Task: estimate the r²SCAN result for tetragonal Cu3Ti2 (I4/mmm, No. 139) (remark: other calculations of this phase find no net moment).
Answer: total spin moment 1.31 μB per formula unit